Simulation summary

According to r2SCAN+rVV10, triclinic C<sub>16</sub>H<sub>19</sub>NO<sub>3</sub>S in P1 has a volume of 9.0 Å³/atom.
At the r2SCAN level, tetragonal ordered Ba<sub>0.5</sub>Ca<sub>0.5</sub>RhN in P-4m2 shows a volume of 18.4 Å³/atom.
At the TPSS level, trigonal ordered TiS<sub>1.5</sub>Te<sub>0.5</sub> in P3m1 (remark: doubtful: it includes the strain energy of another functional's geometry) shows a formation energy of -1.18 eV/atom.
At the r2SCAN with HSE06 band edges level, a fluorine-on-oxygen substitution in pseudowollastonite-type barium metagermanate in C2/c (on the 8f position with (x, y, z) = (0.22, 0.41, 0.39)) shows a zero phonon line (hole capture at charge -1) of 3.33 eV, a relaxation energy (hole capture at charge -1) of 1.57 eV, a mean phonon energy (hole capture at charge -1) of 45 meV, a lower bound on the Huang Rhys factor (hole capture at charge -1) of 34.6, a classical barrier to nonradiative capture (hole capture at charge -1) of 0.49 eV and an emission peak if radiative (hole capture at charge -1) of 1.76 eV.